DFT results

* LiSr2AgO4 [P4/mmm]: r²SCAN+D4 lowest optical-branch frequency at the BZ center (negative for an imaginary mode) 104.9 cm-1
* P63/mmc Sm(0001) on F-43m BP(110): r²SCAN+rVV10 d_min (film–substrate) 2.48 Å, interface dipole barrier -2.12 eV
* CoAu2Al2 [I4/mmm]: DFT (LDA) net magnetic moment μ 0.32 μB per atom
* K2Tc3S6 [C2/c]: DFT-r2SCAN modulus of rigidity (G) 21.0 GPa, Young's modulus of elasticity 53.3 GPa, Poisson ratio 0.27, D_calc 3.90 g/cm3, inverse volume compressibility 38.1 GPa, universal anisotropic index 0.46
* Ruddlesden–Popper NaSmTiO₄ [P4/nmm, #129]: r²SCAN shifted to the HSE06 gap (remark: 4f levels left out) lowest photon energy with direct absorption coefficient α_dir ≥ 1 μm⁻¹ 4.56 eV, computed excess of the optical onset over the energy gap 0.30 eV, lowest photon energy with direct absorption coefficient α_dir ≥ 10 μm⁻¹ 5.67 eV, optical absorption coefficient for vertical transitions at a wavelength of 589 nm 0.00 per μm, ideal solar conversion efficiency of a 0.5 micron thick PV cell without phonon-assisted absorption 0.0 %
* scheelite-type BaWO₄ [I4₁/a, #88]: DFT-r2SCAN D_calc 6.33 g/cm3, formation energy with respect to competing phases -91 meV atom⁻¹, E_coh 6.44 eV atom⁻¹; vs experiment: density 6.4 g/cm³ (tetragonal)
* tetragonal O4 Sn1 V1 [I4₁md, #109]: r²SCAN+U and HSE06 (remark: signs depend on the cell's orientation) piezoelectric modulus e15 2.40 C m⁻², piezoelectric modulus e31 -0.02 C m⁻², piezoelectric modulus e33 -1.13 C m⁻²
* cubic antiperovskite Sr₃PbO, -1% (110) biaxial strain: vdW-DF2 lowest optical-branch frequency at the BZ center (negative for an imaginary mode) 59.91 cm-1
* monoclinic Ca2 O8 Sn3 [C2/m, #12], -2% uniaxial strain parallel to [010]: DFT-PBEsol E_strained − E_unstrained 3.044 meV atom⁻¹, applied uniaxial stress (σ > 0 for tension) -3.550 GPa
* monoclinic Ge2 Li4 N6 Sr3 [C2/m, #12]: HSE06+BSE real part of the complex refractive index at 589 nm with excitonic effects 2.442
* Ba2Ag3InAl4 [P-4m2]: DFT-r2SCAN ρλ product along the least favorable axis 36.9 ×10⁻¹⁶ Ω m²
* rhombohedral Ca4 Hg1 Sn2 [R3̄m, #166], recoil-free γ-ray resonance absorption by tin-119: DFT-r2SCAN isomer shift at Sn nuclei (CaSnO₃ or SnO₂ standard) 1.85 mm/s, quadrupole splitting ΔEQ of Sn -0.10 mm/s, principal EFG component Vzz at the Sn site 1.22 ×10²¹ V/m², electric field gradient asymmetry η at the tin nucleus 0.00